{"compound": "stannite Ag2CdSnS4", "system": "missing Ag atom, in the growth that favours it most", "method": "r²SCAN+rVV10 with HSE06 band edges", "formation energy at the VBM for charge state +1 [eV]": 1.35, "formation energy at the VBM for charge state 0 [eV]": 1.20, "formation energy at the VBM for charge state -1 [eV]": 1.29}
{"compound": "Ge3TeSe2", "space_group": "P3m1", "system": "missing Ge atom, site 1b at 1/3 2/3 0.32, in the growth that favours it most", "method": "r²SCAN+rVV10 with HSE06 band edges", "formation energy at the VBM for charge state 0 [eV]": 0.20, "formation energy at the VBM for charge state -1 [eV]": 0.21, "formation energy at the VBM for charge state -2 [eV]": 0.21}